According to r²SCAN, Hf3Ti2Si3 in P63/mcm has a cell volume V of 271.0 Å³ and a number of formula units Z of 2.
According to PBEsol, RuPdPtNi in Pmmm has a cell volume V (4 atoms) of 53.53 Å³ and a volume per atom of 13.38 Å³.
According to HSE06, La<sub>3</sub>VO<sub>6</sub> in Cmc2<sub>1</sub> has a cell volume V (40 atoms) of 636.4 Å³.
According to PBEsol, FePt<sub>3</sub> in P4/mmm has a cell volume V of 57.17 Å³ and a number of atoms in the cell of 4.
At the SevenNet-l3i5+D3(BJ) (machine-learned potential) level, In<sub>2</sub>Ga<sub>3</sub>NAs<sub>4</sub> in R3m shows a cell volume V (hexagonal axes, Z = 3) of 674.2 Å³.
According to PBEsol, ScVAs<sub>2</sub>O<sub>8</sub> in C2/m has a cell volume V (24 atoms) of 290.6 Å³.
At the PBE level, La<sub>5</sub>Pb<sub>3</sub>N in I4/mcm shows a cell volume V (Z = 4) of 1157 Å³.
According to SevenNet-l3i5+D3(BJ) (machine-learned potential), Mg2SiTe4 in I-42m has a cell volume V of 461.1 Å³ and a number of formula units Z of 2.
At the r2SCAN+D3(BJ)-ATM level, Nb<sub>5</sub>RuSi<sub>2</sub> in P-4m2 shows a cell volume V of 125.7 Å³ and a number of formula units Z of 1.
At the MACE-MPA-0 (machine-learned potential) level, Ca<sub>2</sub>Ni<sub>4</sub>Al<sub>3</sub>Ga in C222 shows a cell volume V of 337.4 Å³ and a number of formula units Z of 2.
At the PET-OMAD-S (machine-learned potential) level, Nb<sub>8</sub>Au in I4/mmm shows a cell volume V of 315.2 Å³ and a number of formula units Z of 2.
According to r2SCAN+rVV10, Co<sub>2</sub>Te<sub>3</sub> in C2/m has a cell volume V (Z = 4) of 411.4 Å³.
According to vdW-DF, Hf<sub>3</sub>S<sub>2</sub>Se<sub>2</sub>Te<sub>2</sub> in P3m1 has a cell volume V (Z = 1) of 258.7 Å³ and a volume per atom of 28.74 Å³.
At the r²SCAN level, V<sub>2</sub>FeW in P4/mmm shows a cell volume V of 52.24 Å³ and a number of atoms in the cell of 4.
At the PBEsol level, orthorhombic WNbRu4Co2 in Pmm2, no. 25 shows a cell volume V (Z = 1) of 106.0 Å³ and a volume per atom of 13.25 Å³.
At the PBEsol level, NiAs-type PtBi in P6<sub>3</sub>/mmc shows a cell volume V of 90.49 Å³ and a number of atoms in the cell of 4.
At the r²SCAN level, Ba<sub>2</sub>SrTi<sub>3</sub>O<sub>9</sub> in P-3m1 shows a cell volume V of 187.1 Å³, a number of formula units Z of 1 and a volume per atom of 12.48 Å³.
At the LDA level, ZrSnS<sub>4</sub> in C2/m shows a cell volume V (12 atoms) of 257.2 Å³ and a volume per atom of 21.43 Å³.
According to AM05, NaLiSO in P3m1 has a cell volume V (Z = 2) of 135.0 Å³ and a volume per atom of 16.87 Å³.
At the r²SCAN level, Sn<sub>2</sub>ZrTiO<sub>6</sub> in R3m shows a cell volume V (hexagonal axes) of 407.8 Å³ and a number of formula units Z of 3.
At the r²SCAN level, Y<sub>2</sub>IrSn<sub>2</sub> in C2/m shows a cell volume V of 482.2 Å³, a number of formula units Z of 4 and a volume per atom of 24.11 Å³.
At the PET-OMAD-S (machine-learned potential) level, HfTiO<sub>4</sub> in I-4m2 shows a cell volume V of 150.7 Å³ and a number of atoms in the cell of 12.
According to r²SCAN, Sc5Mg3Rh2Cd2 in F-43m has a cell volume V of 2039 Å³ and a number of formula units Z of 8.
According to MACE-MPA-0 (machine-learned potential), HoAu2In in Fm-3m has a cell volume V of 341.0 Å³ and a number of formula units Z of 4.
At the r²SCAN level, Hf4Ni5Sn4 in P-43m shows a cell volume V of 229.3 Å³, a number of formula units Z of 1 and a volume per atom of 17.64 Å³.
At the r2SCAN+rVV10 level, Ra<sub>6</sub>Pt<sub>2</sub>TlBi in P-6 shows a cell volume V (10 atoms) of 407.5 Å³.
According to PBEsol, La2Mo4O15 in P21/c has a cell volume V (Z = 4) of 1219 Å³ and a volume per atom of 14.51 Å³.
At the PBEsol level, Zr2Ni2Sn in Cmmm shows a cell volume V (10 atoms) of 171.5 Å³.
According to r²SCAN, Sr<sub>4</sub>ON<sub>2</sub> in I4/mmm has a cell volume V of 301.8 Å³ and a number of atoms in the cell of 14.
According to SCAN, Zn<sub>2</sub>STe in P-4m2 has a cell volume V (4 atoms) of 94.20 Å³.
According to PBE, HfZrO<sub>4</sub> in P2<sub>1</sub>/m has a cell volume V of 137.3 Å³ and a number of atoms in the cell of 12.
At the SevenNet-l3i5 (machine-learned potential) level, InGaNSb in R3m shows a cell volume V (hexagonal axes) of 270.3 Å³, a number of atoms in the cell of 12 and a volume per atom of 22.52 Å³.